DFT results

r2SCAN+rVV10 predicts that Tl2Si2Te5 (space group C2/c) has a unit cell volume of 1234 Å³ and a number of atoms in the cell of 36.

PBEsol gives TaTi3Co12 (space group Immm) a unit cell volume (32 atoms) of 365.7 Å³.

LDA predicts that CdI2-type germanium(IV) sulfide has a unit cell volume (3 atoms) of 55.92 Å³.

PBEsol gives Sc2TiCoC3 (space group P4/mmm) a unit cell volume of 81.41 Å³, a number of atoms in the cell of 7 and a volume per atom of 11.63 Å³.